| Formula | Space group | Case | observed | Theory | Remark | Result |
|---|---|---|---|---|---|---|
| B2NAs | P-4m2 | -2% equibiaxial strain in (001) | - | DFT-PBEsol | - | VRH shear modulus G 182.9 GPa; Young's modulus (Voigt–Reuss–Hill average) 434.5 GPa; C11 490.3 GPa; C12 73.71 GPa; C13 118.2 GPa; C33 491.6 GPa |
| RbTaF6 | R-3 | - | - | DFT-r2SCAN | - | computed minimum direct band gap 7.16 eV |
| AcAgTe2 | P-421m | - | - | r2SCAN+rVV10 | - | cell volume per atom 36.0 Å^3/atom |
| In2Si2O7 | C2/m | (110) surface, 10.4 Å film | - | DFT-PBEsol | - | specific surface energy 0.91 J/m^2 |
| Eu2PtCu2Si5 | Ibam | - | - | PBE+U | - | cell volume per atom 17.5 Å^3/atom |
| AuCN | P6mm | - | - | DFT-r2SCAN | - | cell volume per atom 17.4 Å^3/atom |
| Cs4KBr5 | I-4m2 | - | - | r2SCAN+rVV10 | - | total magnetic moment per atom 0.00 μB per atom |
| UHf3N4 | I4/mmm | - | - | DFT-r2SCAN | the magnetic order is undecided | maximum local magnetic moment 0.79 μ_B; J_s 0.00 T; spin polarization ratio at the Fermi energy (absolute value) 0.0 %; min(E_non-FM) − E_FM -4 meV per magnetic atom |
| ZrReMn | Imma | - | - | DFT-PBE | - | total magnetic moment per atom 0.47 μB per atom |
| TlLuS2 | R-3m | - | - | DFT-r2SCAN | - | density 7.35 g/cc; cohesive energy (E_coh) 4.76 eV/atom |
| Ca2BC2N2(CN) | P1 | - | - | DFT-r2SCAN | - | cell volume per atom 15.6 Å^3/atom |
| Li2AgSn2 | I41/amd | (001) surface, 9.9 Å film | - | WC | - | N(E) within ~0.2 eV of E_F 0.531 states/eV per atom |
| HfScCo4Si4 | Cmmm | - | - | PET-OMAD-S (machine-learned potential) | - | B_0 176 GPa |
| TiGeAs | P4/nmm | - | - | DFT-r2SCAN | - | total magnetic moment per atom 0.00 μB per atom |
| Na3YF6 | Pna21 | - | - | DFT-r2SCAN | - | cell volume per atom 12.6 Å^3/atom |
| ScNbO4 | P21/c | - | - | DFT-r2SCAN | - | modulus of rigidity (G) 101 GPa; E 260 GPa |
| PdSiGe | I-4m2 | - | - | DFT-r2SCAN | - | Debye temperature (elastic) 133.0 K |
| CaHI | P4/nmm | - | density = 3.65 g/cm³ (PbClF type, 298 K) | vdW-DF-cx | - | density 4.07 g/cc; energy above the lowest-energy combination of other phases -41 meV per atom |
| MgGeN2 | R-3m | - | - | DFT-PBEsol | - | static k value 22.0 |
| AgIF6 | Fm-3m | - | - | DFT-HSE06 | - | cell volume per atom 22.3 Å^3/atom |
| Ac3SbSe3 | Pnma | - | - | r2SCAN+rVV10 | - | total magnetic moment per atom 0.00 μB per atom |
| Ba2In6Se11 | P1 | - | - | DFT-HSE06 | - | computed minimum direct band gap 2.03 eV |
| MgNiMnF6 | P42nm | - | - | r2SCAN+U | - | density 3.97 g/cc |
| K | Im-3m | +2% uniaxial strain along [110] | unstrained K (Im-3m): plasma energy = 3.94 eV (from optical plasma edge, core polarisation neglected) | DFT (LDA) | - | N(E) within ~0.2 eV of E_F 0.663 states/eV per atom; mean Fermi speed 8.680 10⁵ m/s; Drude ħω_p (rms average over x, y and z) 4.696 eV; direction-averaged resistivity scaling figure of merit (ρ_0λ) 19.22 10⁻¹⁶ Ω m²; strain energy 0.357 meV per atom; applied uniaxial stress (σ > 0 for tension) 0.135 GPa |